First-principles data

## Li$_2$Tl$_2$NpSe$_4$ (C2/m, #12)
DFT-HSE06 results
calculated electronic band gap: 1.58 eV